ZrTaP [P-62m] by rMS-RPBEl => unit-cell volume (Z = 3) 151.5 Å³
RhGe [Pm-3m] by PW91 => unit-cell volume (Z = 1) 29.32 Å³
Cd5NiO6 [C2/m] by DFT-PBEsol => unit-cell volume 293.4 Å³, number of formula units Z 2
SnCdO2 [P4mm] by rev-vdW-DF2 => unit-cell volume (12 atoms) 225.6 Å³
C4H9Sb7 [P2_1/m] by HSE06+D3(BJ) (remark: doubtful: the cells may differ in a second way, such as a distortion that only some of them made, so their differences needn't come from the stated change) => unit-cell volume 674.5 Å³, number of atoms in the cell 40
InCoTeSe [P3m1] by DFT (LDA) => unit-cell volume 84.34 Å³, number of atoms in the cell 4
HfSi3O8 [C2/m] by PET-OMAD-S (machine-learned potential) => unit-cell volume (24 atoms) 213.6 Å³
Cu2In4SbPTe4 [C222] by DFT-PBEsol => unit-cell volume (24 atoms) 711.5 Å³
Rh4Pt4Sb [I4/mmm] by DFT-r2SCAN => unit-cell volume (Z = 2) 270.2 Å³
PNCl2 [Pnma] by r²SCAN+D4 => unit-cell volume 371.7 Å³, number of formula units Z 4
Pt4Si [P4/nmm] by r²SCAN+D3(BJ) => unit-cell volume (Z = 2) 151.8 Å³
VCrPt4 [C2/m] by MACE-MPA-0 (machine-learned potential) (remark: not the ground state) => unit-cell volume (Z = 2) 176.6 Å³
LiCuMgS2 [P3m1] by DFT-r2SCAN => unit-cell volume (5 atoms) 87.40 Å³
Hf2ZrO6 [Pca2_1] by DFT-r2SCAN => unit-cell volume 403.6 Å³, number of atoms in the cell 36
ilmenite-type MgGeO3 [R-3] by rigid-ion Morse (force field) => unit-cell volume (hexagonal axes, 30 atoms) 297.8 Å³
Ti2NiPd9 [P4/mmm] by DFT-r2SCAN => unit-cell volume 175.2 Å³, number of formula units Z 1